Computed values

| Compound | Symmetry | System | Theory | Remark | Result |
|---|---|---|---|---|---|
| Sr2Cu2O5 | Pbam | (Cu_Sr + Sr_Cu) defect complex, charge: 0 | r²SCAN | ends as another defect, in which an exchanged atom lies far from the site that it was given | site-exchange energy for two neighboring atoms 3.71 eV |
| Sr2CeCrO6 | P21/c | - | r2SCAN+U | - | average atomic basin volume of strontium from Bader analysis 16.4 Å³; average atomic basin volume of cerium from Bader analysis 14.9 Å³; average atomic basin volume of chromium from Bader analysis 6.8 Å³; average atomic basin volume of oxygen from Bader analysis 13.5 Å³ |
| LiCuPaS3 | P2_1/m | - | r²SCAN | - | EFG tensor eigenvalue V_zz for Li -0.041 ×10²¹ V/m²; asymmetry parameter η of the Li EFG tensor 0.55; Li NQCC (absolute value) 0.039 MHz; highest NQR transition frequency for Li 0.021 MHz; EFG tensor eigenvalue V_zz for Cu 0.36 ×10²¹ V/m²; asymmetry parameter η of the Cu EFG tensor 0.48 |
| Pt2Ga | Pmma | - | r²SCAN | - | E_form -0.57 eV/atom |
| PtAg3Au4 | I4/mmm | - | r²SCAN | - | lightness (L*) 82; a* coordinate in CIELAB color space 3; b* (CIELAB color) 9; CIE 1976 a,b chroma 10 |
| titanium monotelluride | P6_3/mmc | - | r²SCAN | - | lightness (L*) 64; a* coordinate in CIELAB color space 0.00; b* (CIELAB color) 2; CIE 1976 a,b chroma 2 |
| CaSn3Br8 | R-3m | - | HSE | - | computed bandgap 3.01 eV |
| Ca2NiPdSn4 | Amm2 | - | r²SCAN | - | rigidity modulus 29.0 GPa; modulus of elasticity 75.6 GPa; Poisson coefficient 0.31; ρ 6.65 g cm⁻³; bulk modulus −V(∂P/∂V) 62.4 GPa; A^U 0.92 |
| weberite-type Gd3NbO7 | C222_1 | +3% shear strain between [010] and [100] | PBEsol+SOC | - | total magnetic moment per atom 1.90 Bohr magnetons per atom |
| Tl3Mg2NiF9 | P-3m1 | - | r2SCAN+U | - | occupation n_6s per Tl atom 1.9; occupied Tl 6s band center relative to the valence band maximum -1.92 eV; occupation n_6p per Tl atom 0.5; occupied Tl 6p band center relative to the valence band maximum -3.72 eV; occupation n_3d per Ni atom 8.1; occupied Ni 3d band center relative to the valence band maximum -2.71 eV |
| BaS3 | Aea2 | +2.4% uniaxial strain along [010], other dimensions held | OFR2 | - | energy relative to the unstrained structure 2.397 meV per atom; uniaxial stress (tension positive) 1.286 GPa |
| Li5HCl4 | I4/mmm | - | GGA-PBEsol | - | elastic tensor component C13 19.76 GPa; elastic tensor component C33 56.15 GPa; elastic tensor component C44 25.17 GPa; Poisson's ratio (Voigt–Reuss–Hill average) 0.217; longitudinal acoustic velocity (polycrystalline average) 5.792 km/s; polycrystalline transverse sound velocity 3.482 km/s |
| Be2PoTe | I-42d | (102) surface plane | r2SCAN+rVV10 | - | specific surface energy 0.53 J/m2 |
| AgCdInSe3 | Cm | Li on the Cd site (Li_Cd), in the growth that favours it most | r2SCAN+rVV10 with HSE06 band edges | further charges may be stable | ΔE_f(q = -1) with the Fermi energy at the VBM 0.73 eV |
| Ca2ZrTiSi2O10 | P-1 | Al on the Ti site (Al_Ti) | r2SCAN with HSE06 band edges | - | ZPL energy for electron capture by the 0 charge state 3.70 eV |
| Cu2SiS3 | Cmc2_1 | -3% biaxial strain in the (001) plane | vdW-DF | - | mean atomic volume 18.6 Å³/atom |